First-principles data

When BaAcAg4 [P6/mmm] is calculated with r2SCAN, the volume of the unit cell (Z = 1) is 171.5 Å³.
We ran r2SCAN+rVV10 on MgCdBe2Te4 [Pc] and found that its cell volume is 441.9 Å³ and its number of formula units Z is 2.
We ran SevenNet-l3i5 (machine-learned potential) on Sc5RhNi4 [P4/mmm] and found that its cell volume (Z = 1) is 160.7 Å³ and its volume per atom is 16.07 Å³.
When MoO3 [Pm-3m] is calculated with PBEsol, the unit cell volume is 54.37 Å³ and the number of formula units Z is 1.
When CoCu3 [I4/mmm] is calculated with MACE-MPA-0 (machine-learned potential), the cell volume is 94.01 Å³ and the number of atoms in the cell is 8.
When ordered W0.5Mo0.5N [Pnnm] is calculated with PBEsol (remark: doubtful: the cells may differ in a second way, such as a distortion that only some of them made, so their differences needn't come from the stated change), the cell volume is 78.83 Å³, the number of atoms in the cell is 8 and the volume per atom is 9.854 Å³.
We ran r2SCAN on Pb2CuAuO4 [P4/mmm] and found that its unit-cell volume (Z = 1) is 122.9 Å³.
We ran r2SCAN on TiSi [Pnma] and found that its cell volume V is 236.0 Å³ and its number of atoms in the cell is 16.
We ran PBEsol on Mg2SiO4 [C2/m] and found that its cell volume is 128.0 Å³ and its number of formula units Z is 2.
When LuZrPSe [R3m] is calculated with LAK, the unit cell volume (hexagonal axes, Z = 3) is 255.8 Å³.
We ran r2SCAN on Sc3Pd [Pnma] and found that its conventional cell volume is 348.3 Å³ and its number of atoms in the cell is 16.
When BaSr3SiI4 [C2/m] is calculated with r2SCAN+rVV10, the cell volume (Z = 4) is 1500 Å³.
When CuBiSF2 [Cmcm] is calculated with PET-OMAD-S (machine-learned potential), the conventional cell volume is 348.5 Å³, the number of formula units Z is 4 and the volume per atom is 17.43 Å³.
We ran HSE06 on Na2GeN2 [I4/mmm] and found that its unit-cell volume is 165.3 Å³, its number of atoms in the cell is 10 and its volume per atom is 16.53 Å³.
We ran r2SCAN on RbLiSnBrCl5 [P1] and found that its cell volume V is 275.6 Å³ and its number of formula units Z is 1.
When ZrCo2P2 [P-3m1] is calculated with MACE-MPA-0 (machine-learned potential), the cell volume V (Z = 1) is 70.51 Å³.